Simulation summary

## SnHfO₄ in P2/c
r²SCAN results
theoretical density: 8.27 g/cm3
E_hull (compound itself excluded from the hull): 29 meV atom⁻¹
atomization energy per atom: 6.30 eV atom⁻¹

## a-Si₀.₇₃Y₀.₁₅Al₀.₁₂O₁.₀₃₂N₀.₅₅₆
a learned potential results
mass per unit volume: 3.100 g/cm3
number density (ρN): 78.691 atoms/nm³
average cation coordination number: 4.384

## RuHo₆O₁₂ in R3̄
r²SCAN results
theoretical density: 8.51 g/cm3
E_hull (compound itself excluded from the hull): 14 meV atom⁻¹

## Ga₂AuAgTe₄ in I4̄
r²SCAN+rVV10 results
theoretical density: 6.65 g/cm3
E_hull (compound itself excluded from the hull): 21 meV atom⁻¹
atomization energy per atom: 3.14 eV atom⁻¹

## AlGa₃NSb₃ in R3m
r²SCAN results
theoretical density: 5.167 g/cm3
average nearest-neighbor distance: 2.403 Å
a-axis length: 4.118 Å
c: 40.40 Å
⟨d⟩ from the Sb site to its 4 NNs: 2.611 Å

## NbLaO₄ in I4₁/a
r²SCAN results
remark: elastically unstable
theoretical density: 5.78 g/cm3
lab value: NbLaO4 (monoclinic, C2/c): density = 5.906 g/cm³ (powder, X-ray density, XRD unit cell)

## RhYP in I4₁md
GGA-PBEsol results
theoretical density: 6.835 g/cm3
average nearest-neighbor distance: 2.527 Å
a-axis length: 3.913 Å
c: 14.14 Å
⟨d⟩ from the Y site to its 12 NNs: 3.026 Å

## a-Ge₄₂S₃₅Se₂₃
r²SCAN+rVV10 results
remark: a learned potential made the glass
mass per unit volume: 3.83 g/cm3

## Nb₆Ca₃O₁₁ in P3̄m1
r²SCAN+rVV10 results
theoretical density: 5.41 g/cm3
E_hull (compound itself excluded from the hull): 90 meV atom⁻¹
atomization energy per atom: 6.73 eV atom⁻¹

## Ru₃P₄ in P6̄m2
r²SCAN+rVV10 results
theoretical density: 6.74 g/cm3
E_hull (compound itself excluded from the hull): 289 meV atom⁻¹
atomization energy per atom: 5.27 eV atom⁻¹
electronic density of states at the Fermi level N(EF): 0.48 per eV per atom

## Ga₂CuTe₄ in I4̄2m
r²SCAN+rVV10 results
theoretical density: 5.89 g/cm3
E_hull (compound itself excluded from the hull): 39 meV atom⁻¹
atomization energy per atom: 3.17 eV atom⁻¹
electronic density of states at the Fermi level N(EF): 0.48 per eV per atom

## amorphous 82HfO₂·18SiO₂
r²SCAN+rVV10 results
remark: a learned potential made the glass
mass per unit volume: 8.19 g/cm3